DFT results

We ran DFT (r2SCAN) on AlZnCa (space group Imm2) (remark: metallic, and in good metals electrons carry most of the heat) and found that its bulk over shear modulus is 1.33, its longitudinal sound speed is 5.58 km/s, its transverse sound speed is 3.42 km/s, its mean sound speed is 3.78 km/s, its Debye temperature is 404 K and its minimum lattice thermal conductivity is 0.89 W/(m K).

We ran DFT (r2SCAN) on GaInCuZr (space group Pmmm) (remark: metallic, and in good metals electrons carry most of the heat) and found that its bulk over shear modulus is 1.73, its longitudinal sound speed is 4.96 km/s, its transverse sound speed is 2.84 km/s, its mean sound speed is 3.15 km/s, its Debye temperature is 360 K and its minimum lattice thermal conductivity is 0.87 W/(m K).

When SrNiZn (space group P-6m2) is calculated with DFT (r2SCAN) (remark: metallic, and in good metals electrons carry most of the heat), the bulk over shear modulus is 2.33, the longitudinal sound speed is 4.00 km/s, the transverse sound speed is 2.09 km/s, the mean sound speed is 2.34 km/s, the Debye temperature is 247 K and the minimum lattice thermal conductivity is 0.57 W/(m K).

When Sn<sub>8</sub>CoLa<sub>4</sub> (space group Pmm2) is calculated with DFT (r2SCAN) (remark: metallic, and in good metals electrons carry most of the heat), the bulk over shear modulus is 1.69, the longitudinal sound speed is 3.75 km/s, the transverse sound speed is 2.16 km/s, the mean sound speed is 2.40 km/s, the Debye temperature is 234 K and the minimum lattice thermal conductivity is 0.48 W/(m K).